DFT results

## CuSiAsTe (R3m)
DFT-r2SCAN results
unit cell volume (hexagonal axes): 281.1 Å³
number of formula units Z: 3
volume per atom: 23.42 Å³

## Hf2TiS5Se (Cm)
r2SCAN+D3(BJ) results
unit cell volume (18 atoms): 392.5 Å³

## KSe (Immm)
DFT-r2SCAN results
unit cell volume: 295.7 Å³
number of atoms in the cell: 8

## Heusler MgNi2In
PET-OMAD-S (machine-learned potential) results
unit cell volume: 227.1 Å³
number of formula units Z: 4
volume per atom: 14.19 Å³

## BeZnTeSe (Pmc21)
DFT-r2SCAN results
unit cell volume: 180.8 Å³
number of formula units Z: 2

## CaPt5Sn (R-3m)
DFT-r2SCAN results
unit cell volume (hexagonal axes, Z = 6): 769.0 Å³
volume per atom: 18.31 Å³

## Ni3SbAs (Pnma)
DFT-r2SCAN results
unit cell volume (Z = 4): 283.4 Å³

## matlockite-type CaHBr
r2SCAN+rVV10 results
unit cell volume: 115.7 Å³
number of formula units Z: 2